DFT results

DFT-r2SCAN predicts that cubic RhNiZrMg (#216) has an energy above the convex hull of 59 meV atom⁻¹, a cohesive energy (E_coh) of 4.91 eV/atom, a N(E_F) of 0.64 per eV per atom, an unrenormalized Sommerfeld coefficient γ_0 of 6.04 mJ/(mol K²) and a calculated density of 7.34 g/cc.